Calculated properties

Q: What does r2SCAN+rVV10 give for orthorhombic In3TeS2Cl3 (space group Cmc21)?
A: The unit cell volume (Z = 4) is 1011 Å³ and the volume per atom is 28.09 Å³.

Q: What does MACE-MPA-0 (machine-learned potential) give for ZrSiN2 (space group P4/mmm)?
A: The volume of the unit cell (4 atoms) is 45.05 Å³.

Q: What does r2SCAN+rVV10 give for hexagonal BaPaN2 (space group P63/mmc)?
A: The unit-cell volume is 145.3 Å³ and the number of atoms in the cell is 8.

Q: What does PET-OMat-S (machine-learned potential) give for orthorhombic Zr6FeCu5 (space group Immm)?
A: The cell volume V (24 atoms) is 411.1 Å³.

Task: estimate the DFT (PBEsol) result for orthorhombic MgHgH3F (space group Amm2).
Answer: unit cell volume (Z = 2) 142.9 Å³

Q: What does r2SCAN meta-GGA give for rhombohedral Ga3InO6 (space group R3)?
A: The conventional cell volume (hexagonal axes) is 310.4 Å³ and the number of formula units Z is 3.

Q: What does DFT (PBE) give for zinc-blende MgSe?
A: The cell volume V (8 atoms) is 215.4 Å³ and the volume per atom is 26.93 Å³.

Task: estimate the SevenNet-l3i5 (machine-learned potential) result for famatinite Cu3SbS4 (space group I-42m).
Answer: unit-cell volume (Z = 2) 317.1 Å³ and volume per atom 19.82 Å³

Q: What does PET-MAD-S 1.6 (machine-learned potential) give for tetragonal CsCaTlF4 (space group I4mm)?
A: The unit cell volume (Z = 2) is 285.1 Å³.

Task: estimate the r2SCAN+D3(BJ) result for BaZrO3 (space group R-3).
Answer: unit cell volume (hexagonal axes, 30 atoms) 486.5 Å³ and volume per atom 16.22 Å³

Task: estimate the r2SCAN meta-GGA result for orthorhombic Hf2Ir3Al9 (space group Cmcm).
Answer: volume of the unit cell (Z = 4) 874.2 Å³ and volume per atom 15.61 Å³

Q: What does DFT (PBEsol) give for wurtzite ZnSe (space group P63mc)?
A: The cell volume V is 89.45 Å³ and the number of atoms in the cell is 4.